Simulation summary

Lu<sub>2</sub>CTe (space group P6<sub>3</sub>/mmc)
functional: r2SCAN
real permittivity ε′ at 633 nm: 9.8
imaginary permittivity ε″ at 633 nm: 8.2